Simulation summary

According to r²SCAN, SrSn2Ge2 (P-3m1) has a reflectance at a wavelength of 450 nm of 61 %, a reflectance at a wavelength of 550 nm of 59 %, a reflectance at a wavelength of 633 nm of 55 % and a reflectance at a wavelength of 650 nm of 54 %.
According to r²SCAN, Ca2Rh3PtSi4 (P-4m2, #115) has a reflectance at a wavelength of 450 nm of 44 %, a reflectance at a wavelength of 550 nm of 56 %, a reflectance at a wavelength of 633 nm of 66 % and a reflectance at a wavelength of 650 nm of 67 %.
According to r²SCAN, Fe2NiAuN (P4/mmm, #123) has a reflectance at a wavelength of 450 nm of 46 %, a reflectance at a wavelength of 550 nm of 51 %, a reflectance at a wavelength of 633 nm of 50 % and a reflectance at a wavelength of 650 nm of 51 %.
According to r²SCAN, BaMg2Si2 (I4/mmm, #139) has a reflectance at a wavelength of 450 nm of 48 %, a reflectance at a wavelength of 550 nm of 47 %, a reflectance at a wavelength of 633 nm of 48 % and a reflectance at a wavelength of 650 nm of 47 %.
At the r²SCAN level, SrPt2Sn2 (P21/m) shows a reflectance at a wavelength of 450 nm of 53 %, a reflectance at a wavelength of 550 nm of 64 %, a reflectance at a wavelength of 633 nm of 68 % and a reflectance at a wavelength of 650 nm of 68 %.
According to r²SCAN, Y2Pd3Cu2 (C2/m, #12) has a reflectance at a wavelength of 450 nm of 49 %, a reflectance at a wavelength of 550 nm of 51 %, a reflectance at a wavelength of 633 nm of 55 % and a reflectance at a wavelength of 650 nm of 57 %.
At the r²SCAN level, La2Ni2Zn (P4/mbm, #127) shows a reflectance at a wavelength of 450 nm of 59 %, a reflectance at a wavelength of 550 nm of 61 %, a reflectance at a wavelength of 633 nm of 61 % and a reflectance at a wavelength of 650 nm of 62 %.
At the r²SCAN level, HfNiAl3 (Pnma, #62) shows a reflectance at a wavelength of 450 nm of 52 %, a reflectance at a wavelength of 550 nm of 50 %, a reflectance at a wavelength of 633 nm of 53 % and a reflectance at a wavelength of 650 nm of 53 %.